Simulation summary

## WTi$_{4}$C$_{5}$ in I4/m, No. 87
PBEsol+DMFT results
electronic heat capacity coefficient: 6.82 mJ/(mol K²)

## WPd$_{2}$Ag (110) surface in P4/mmm, No. 123, 3.9 Å thick layer
PBEsol+DMFT results
electronic heat capacity coefficient: 6.608 mJ/(mol K²)

## Co$_{3}$PtN in Pm$\bar{3}$m, No. 221
PBEsol+DMFT results
electronic heat capacity coefficient: 93.70 mJ/(mol K²)

## VN2S6 in R3, +1.5% biaxial strain in the (0001) plane
PBEsol+DMFT results
electronic heat capacity coefficient: 12.573 mJ/(mol K²)

## WIrCo2 in Cmcm
PBEsol+DMFT results
electronic heat capacity coefficient: 15.644 mJ/(mol K²)

## MoGeO$_{2}$ in C2/m, No. 12, (010)-plane biaxial strain: -2%
PBEsol+DMFT results
electronic heat capacity coefficient: 2.996 mJ/(mol K²)

## Ta$_{3}$NbRu$_{3}$Co in Amm2, No. 38
PBEsol+DMFT results
electronic heat capacity coefficient: 20.920 mJ/(mol K²)

## niobium dioxide (NbO$_{2}$) in P2$_{1}$/c, No. 14, (001) facet, 7.6 Å thick layer
PBEsol+DMFT results
electronic heat capacity coefficient: 5.352 mJ/(mol K²)

## ScRuCo2C in P4/mmm
PBEsol+DMFT results
electronic heat capacity coefficient: 16.505 mJ/(mol K²)

## MoPt3 in P63/mmc
PBEsol+DMFT results
electronic heat capacity coefficient: 8.312 mJ/(mol K²)

## CoRu$_{5}$Sn$_{6}$ in C2/m, No. 12, (001)-plane biaxial strain: +2.4%
PBEsol+DMFT results
electronic heat capacity coefficient: 68.20 mJ/(mol K²)

## RuNi$_{2}$Pt$_{3}$ in Amm2, No. 38
PBEsol+DMFT results
electronic heat capacity coefficient: 36.084 mJ/(mol K²)

## WRuAl$_{2}$ in Ama2, No. 40, in the unit cell of WRuIr$_{2}$
PBEsol+DMFT results
electronic heat capacity coefficient: 6.988 mJ/(mol K²)

## Pd$_{3}$Hg in I4/mmm, No. 139
PBEsol+DMFT results
electronic heat capacity coefficient: 2.348 mJ/(mol K²)

## LuCoBN in P4/nmm
PBEsol+DMFT results
electronic heat capacity coefficient: 2.960 mJ/(mol K²)

## Pt$_{2}$NiCu$_{5}$ (11$\bar{2}$0) surface in R3m, No. 160, 3.9 Å thick layer
PBEsol+DMFT results
electronic heat capacity coefficient: 23.064 mJ/(mol K²)